r²SCAN+U predicts that aluminum vanadium oxide (AlV2O4) (I41/amd, tetragonal) has a maximal altermagnetic spin-splitting energy of 0.31 eV and an average altermagnetic spin splitting of 0.068 eV. r²SCAN+U predicts that copper pyrovanadate (Fdd2, orthorhombic) has a maximal altermagnetic spin-splitting energy of 0.10 eV, an average altermagnetic spin splitting of 0.017 eV and an energy of the lowest non-altermagnetic order relative to the lowest altermagnetic order of 0.5 meV per magnetic atom.